Simulation summary

Compound	Symmetry	Functional	Result
Ba4Y3LuO10	Cm	HSE06	volume 18 Å³/atom
SrAgF6	P-1	r2SCAN	energy above hull 0.0 meV/atom; cohesive energy 3.46 eV/atom; density 4.93 g/cm³